{"compound": "Lu1 O6 Sr2 U1", "space_group": "Fm-3m", "method": "r2SCAN+U", "magnetic moment per formula unit [μB]": 0.00}
{"compound": "Co1 Ni2 Pt1", "space_group": "C2/m", "method": "GGA-PBE", "remark": "another spin order may be lower", "magnetic moment [μB/formula unit]": 3.49}
{"compound": "Cu1 K1 Te3 Zr1", "space_group": "Cmcm", "method": "r2SCAN+rVV10", "magnetic moment [μB/formula unit]": 0.00}
{"compound": "BaV3(BO3)4", "space_group": "P1", "method": "r2SCAN+U", "net moment [μB/formula unit]": 5.0}
{"compound": "Fe4 Pd1 Ta1", "space_group": "F-43m", "method": "OFR2", "total magnetic moment per formula unit [μB]": 7.28}
{"compound": "Ba3 Ca1 Ge1 N4", "space_group": "P-62c", "method": "r²SCAN", "net moment [μB per formula unit]": 0.00}
{"compound": "Ca1 Ge4 Mn4 Y1", "space_group": "P4/mmm", "method": "r²SCAN", "magnetic moment per formula unit [μB]": 0.00}
{"compound": "Ra5Hg3Sb", "space_group": "Cmcm", "method": "r2SCAN+D4", "magnetic moment per formula unit [μB]": 0.00}